Ga2 O7 Si2 (#15) was studied in derived from a search for surface states (r2SCAN) (remark: may differ on a face or cut of like energy), where its semi-local surface gap normalised to the bulk value, E_g,surf/E_g,bulk equals 87 %.